With r2SCAN meta-GGA, we obtain for monoclinic MnCoIrSi (P2_1/m, No. 11) a conventional cell volume of 98.96 Å³ and a number of formula units Z of 2.

With GFN1-xTB (tight binding), we obtain for Ga4As3P (Pmm2) a conventional cell volume of 188.7 Å³ and a number of atoms in the cell of 8.

With MACE-MPA-0 (machine-learned potential), we obtain for monoclinic RbTl3La2In2O8 (C2/m, No. 12) a conventional cell volume (Z = 2) of 579.1 Å³.

With HSE12s, we obtain for orthorhombic VWAgPt (Pmmm, No. 47) a conventional cell volume (Z = 1) of 59.82 Å³ and a volume per atom of 14.96 Å³.

With r2SCAN meta-GGA, we obtain for tetragonal NpNiSi3 (I4mm, No. 107) a conventional cell volume of 157.8 Å³ and a number of atoms in the cell of 10.

Calculations on B2 ScRu (Pm-3m) with DFT (PBE) yield a conventional cell volume (2 atoms) of 33.18 Å³.

Calculations on monoclinic Y4CoPd (C2/c, No. 15) with r2SCAN meta-GGA yield a conventional cell volume (Z = 4) of 613.4 Å³.

Calculations on trigonal WMoS4 (P-3m1, No. 164) with r2SCAN+rVV10 yield a conventional cell volume of 217.1 Å³ and a number of formula units Z of 2.

Calculations on tetragonal ordered Cs0.5Rb0.5HBr2 (I422, No. 97) with r2SCAN meta-GGA yield a conventional cell volume of 528.8 Å³ and a number of atoms in the cell of 16.

With r2SCAN meta-GGA, we obtain for hexagonal Ca2Hg11Pb5 (P-62m, No. 189) a conventional cell volume of 486.7 Å³ and a number of atoms in the cell of 18.

With DFT (PBEsol), we obtain for trigonal Ra2SrPo3 (P-3m1, No. 164) a conventional cell volume of 269.3 Å³, a number of formula units Z of 1 and a volume per atom of 44.89 Å³.

With DFT (PBEsol), we obtain for Mo3WO12 (P4) a conventional cell volume of 215.4 Å³, a number of formula units Z of 1 and a volume per atom of 13.46 Å³.

Calculations on orthorhombic GdCdZn10 (Imma, No. 74) with PBE+U yield a conventional cell volume (48 atoms) of 806.4 Å³.

With r2SCAN meta-GGA, we obtain for tetragonal Tl2CuPdF6 (I4/mmm, No. 139) a conventional cell volume (Z = 2) of 298.2 Å³ and a volume per atom of 14.91 Å³.

Calculations on orthorhombic Ba2Pt2SnSbGe4 (Amm2, No. 38) with HSE03+SOC yield a conventional cell volume (20 atoms) of 468.5 Å³ and a volume per atom of 23.43 Å³.

With rigid-ion Morse (force field), we obtain for monoclinic ordered Sn0.25Si0.75O2 (C2/m, No. 12) a conventional cell volume of 220.1 Å³, a number of atoms in the cell of 24 and a volume per atom of 9.169 Å³.

With SevenNet-0 (machine-learned potential), we obtain for tetragonal Au (I4/mmm, No. 139) (remark: doubtful) a conventional cell volume of 36.29 Å³ and a number of atoms in the cell of 2.

With optPBE-vdW, we obtain for monoclinic Ba3SrH6Br2 (Cm, No. 8) a conventional cell volume of 508.7 Å³ and a number of formula units Z of 2.

Calculations on Ga5RuO4 (P-1) with r2SCAN meta-GGA yield a conventional cell volume of 989.6 Å³ and a number of formula units Z of 8.

Calculations on tetragonal AgMg2AlS4 (I-42m, No. 121) with PET-MAD-S 1.6 (machine-learned potential) yield a conventional cell volume (Z = 2) of 352.1 Å³.

With r2SCAN+D3(BJ), we obtain for orthorhombic SiSe2 (Ibam, No. 72) a conventional cell volume (12 atoms) of 334.6 Å³.

Calculations on monoclinic Ta2HfW2C5 (C2/m, No. 12) with DFT-LDA yield a conventional cell volume (20 atoms) of 213.8 Å³ and a volume per atom of 10.69 Å³.

With PET-OMat-S+D3(BJ) (machine-learned potential), we obtain for tolovkite (IrSbS) (P2_13, No. 198) a conventional cell volume (12 atoms) of 219.9 Å³ and a volume per atom of 18.32 Å³.

Calculations on cubic PbZrO3 with DFT (PBEsol) yield a conventional cell volume of 70.67 Å³ and a number of formula units Z of 1.